Simulation summary

At the HSE06 level, TlAsO3 (space group R-3) shows a unit-cell volume (hexagonal axes, Z = 6) of 548.1 Å³. At the r2SCAN-L level, GeNb₂GaSb₂ (space group #115) shows a unit-cell volume (6 atoms) of 115.6 Å³. According to SevenNet-0 (machine-learned potential), PdCo2Sn4 (space group R-3m) has a unit-cell volume (hexagonal axes) of 408.3 Å³ and a number of formula units Z of 3. At the r2SCAN+SOC level, Nb₃W₂Mo intermetallic (space group #10) shows a unit-cell volume (6 atoms) of 100.6 Å³ and a volume per atom of 16.76 Å³. According to LDA, Cd₄Se₃S (space group #215) has a unit-cell volume (8 atoms) of 213.7 Å³. According to MACE-MPA-0 (machine-learned potential), Sr₂ZrSnO₆ (strontium zirconium tin oxide) (space group #123) has a unit-cell volume of 143.1 Å³ and a number of atoms in the cell of 10. According to r2SCAN+rVV10, TlAg2AsS4 (space group I-42m) has a unit-cell volume of 369.0 Å³ and a number of atoms in the cell of 16. According to r2SCAN, Cd₂HgZnTe₄ (cadmium mercury zinc telluride) (space group #8) has a unit-cell volume of 536.6 Å³, a number of formula units Z of 2 and a volume per atom of 33.54 Å³. At the PET-OMat-S (machine-learned potential) level, Sn₄AsI₅ (space group #12) shows a unit-cell volume of 785.8 Å³ and a number of atoms in the cell of 20. According to r2SCAN, Ru (space group #166) has a unit-cell volume (hexagonal axes) of 122.3 Å³ and a number of atoms in the cell of 9. At the MACE-MPA-0 (machine-learned potential) level, K₃CeP₂S₈ (space group #14) shows a unit-cell volume (56 atoms) of 1543 Å³ and a volume per atom of 27.56 Å³. According to SCAN+rVV10, HfSi2C3 (space group Imm2) has a unit-cell volume (12 atoms) of 142.6 Å³. According to r2SCAN, ZrNb₂W₃ intermetallic (space group #123) has a unit-cell volume of 104.8 Å³ and a number of formula units Z of 1. According to AM05, Sr₂AsCl (space group #166) has a unit-cell volume (hexagonal axes) of 367.2 Å³ and a number of formula units Z of 3. According to MACE-MPA-0 (machine-learned potential), CuPt-ordered InGaP₂ has a unit-cell volume (hexagonal axes) of 286.6 Å³ and a number of formula units Z of 3. According to r2SCAN+rVV10, K₃PaGe₂Te₆ (space group #12) has a unit-cell volume (24 atoms) of 812.9 Å³. According to PET-OMAD-S+D3(BJ) (machine-learned potential), Ga₂SbP (space group #115) has a unit-cell volume (4 atoms) of 92.93 Å³. At the r2SCAN level, Ni3P (space group I4/m) shows a unit-cell volume (Z = 8) of 348.5 Å³. According to r2SCAN+D4, BaSiO3 (space group R-3m) has a unit-cell volume (hexagonal axes, 45 atoms) of 528.7 Å³. According to r2SCAN, ScCuSn intermetallic (space group #186) has a unit-cell volume of 114.5 Å³ and a number of formula units Z of 2. According to r2SCAN, BaAuSb₂ (barium gold antimonide) (space group #11) has a unit-cell volume (8 atoms) of 253.0 Å³. According to PBE, AuSbSn₂ (space group #164) has a unit-cell volume (Z = 1) of 109.1 Å³. According to PBE, MnSCl (space group Pmmn) has a unit-cell volume (Z = 2) of 143.8 Å³. At the SevenNet-0+D3(BJ) (machine-learned potential) level, Hf₂ZrTiO₈ (hafnium zirconium titanium oxide) (space group #82) shows a unit-cell volume of 262.5 Å³ and a number of formula units Z of 2. According to PBEsol, YScIn₂N₄ (yttrium scandium indium nitride) (space group #10) has a unit-cell volume of 100.9 Å³, a number of atoms in the cell of 8 and a volume per atom of 12.61 Å³. According to r2SCAN, Zn₃CdAs₄O₁₄ (space group #1) has a unit-cell volume of 272.3 Å³ and a number of formula units Z of 1. At the PBEsol level, ZnSc2ZrN4 (space group I-4) shows a unit-cell volume of 221.4 Å³ and a number of atoms in the cell of 16. At the rev-vdW-DF2 level, NbPI (space group #187) shows a unit-cell volume (Z = 2) of 151.4 Å³. According to r2SCAN+U, CaLaFeMoO6 (space group P21) has a unit-cell volume of 244.0 Å³, a number of formula units Z of 2 and a volume per atom of 12.20 Å³. According to r2SCAN+rVV10, RbMgAsI₆ (space group #149) has a unit-cell volume of 379.5 Å³ and a number of atoms in the cell of 9. At the PBEsol level, SrCaZn₂Cl₈ (strontium calcium zinc chloride) (space group #82) shows a unit-cell volume of 567.6 Å³ and a number of atoms in the cell of 24. According to r2SCAN+rVV10, RhAu3Sb2 (space group P1) has a unit-cell volume of 1426 Å³ and a number of atoms in the cell of 72.